PET-MAD-S 1.6 (machine-learned potential) predicts that BaSrPdAg3Ga4 (I212121) (+1.5% uniaxial strain along [001]) has an elastic strain energy of 0.687 meV per atom and a uniaxial stress (+ tensile, − compressive) of 0.620 GPa. DFT-r2SCAN gives YNbSe4 (C2/c) (+2.25% biaxial strain in the (100) plane, other dimensions held) an elastic strain energy of 10.83 meV per atom and a direction-averaged in-plane stress σip (positive for tension) of 3.028 GPa. DFT-PBEsol gives CdZn3Se4 (P-4m2) (+1.5% biaxial strain in the (110) plane) an elastic strain energy of 2.216 meV per atom and a direction-averaged in-plane stress σip (positive for tension) of 0.986 GPa. PET-OMat-S (machine-learned potential) predicts that L21 MnNi2Sb (-1% uniaxial strain along [001]) has an elastic strain energy of 0.021 meV per atom and a uniaxial stress (+ tensile, − compressive) of -0.069 GPa. DFT-PBEsol gives RuCoNiAl3 (P4mm) (-2% biaxial strain in the (001) plane) an elastic strain energy of 10.36 meV per atom and a direction-averaged in-plane stress σip (positive for tension) of -7.033 GPa. PET-MAD-S 1.6+D3(BJ) (machine-learned potential) gives W2MoSe6 (P-6m2) (+1.5% biaxial strain in the (0001) plane, other dimensions held) an elastic strain energy of 5.989 meV per atom and a direction-averaged in-plane stress σip (positive for tension) of 2.919 GPa. DFT-PBEsol gives BaSrBi4O12 (C2/m) (+0.8% biaxial strain in the (001) plane) an elastic strain energy of 0.470 meV per atom and a direction-averaged in-plane stress σip (positive for tension) of 0.728 GPa. EAM (force field) predicts that fcc Cu (+3% uniaxial strain along [001], other dimensions held) has an elastic strain energy of 5.548 meV per atom and a uniaxial stress (+ tensile, − compressive) of 4.975 GPa. DFT-r2SCAN predicts that K2Te (Fm-3m) (+4.5% uniaxial strain along [001]) has an elastic strain energy of 5.325 meV per atom and a uniaxial stress (+ tensile, − compressive) of 0.865 GPa. EAM (force field) predicts that Heusler TiCo2Al (+2.4% biaxial strain in the (001) plane) has an elastic strain energy of -0.144 meV per atom and a direction-averaged in-plane stress σip (positive for tension) of 0.263 GPa. CHGNet 0.3.0 (machine-learned potential) predicts that Pt8NiPd (P4/m) (+1.6% biaxial strain in the (001) plane) has an elastic strain energy of 2.288 meV per atom and a direction-averaged in-plane stress σip (positive for tension) of 1.470 GPa. GFN1-xTB (tight binding) gives GaAl2As3 (I-4m2) (-2.4% biaxial strain in the (110) plane) an elastic strain energy of 7.099 meV per atom and a direction-averaged in-plane stress σip (positive for tension) of -2.194 GPa.